tetragonal barium titanate (P4mm) | vdW-DF-cx | unit cell volume: 63.60 Å³ | number of formula units Z: 1
orthorhombic CaPtH4 (Immm) | r²SCAN+rVV10+SOC | unit cell volume (12 atoms): 126.9 Å³ | volume per atom: 10.58 Å³
BaSrMn2O6 (P4/mmm) | MACE-MPA-0 (machine-learned potential) (remark: not the ground state) | unit cell volume: 123.6 Å³ | number of formula units Z: 1
ScRh3B (Pm-3m) | GGA-PBE | unit cell volume (Z = 1): 69.89 Å³
cubic niobium-tin | LAK | unit cell volume: 158.1 Å³ | number of atoms in the cell: 8
CuPt-ordered Ga2PAs (R3m) | GGA-PBE | unit cell volume (hexagonal axes): 266.9 Å³ | number of formula units Z: 3 | volume per atom: 22.24 Å³
tetragonal Zr4CuPdAs6 (I-42m) | HISS | unit cell volume (Z = 2): 442.5 Å³ | volume per atom: 18.44 Å³
rhombohedral Cd5ZnSSe5 (R3) | r²SCAN | unit cell volume (hexagonal axes): 977.7 Å³ | number of formula units Z: 3
tetragonal TiAl2 (I4_1/amd) | r²SCAN | unit cell volume (Z = 8): 377.0 Å³ | volume per atom: 15.71 Å³
ScCu2Si2 (I4/mmm) | PET-OMAD-S (machine-learned potential) | unit cell volume (10 atoms): 142.7 Å³
aluminum antimonide | MACE-MPA-0 (machine-learned potential) | unit cell volume: 239.3 Å³ | number of formula units Z: 4
tetragonal KYZr2O6 (P4/mmm) | MACE-MPA-0 (machine-learned potential) | unit cell volume: 142.5 Å³ | number of atoms in the cell: 10 | volume per atom: 14.25 Å³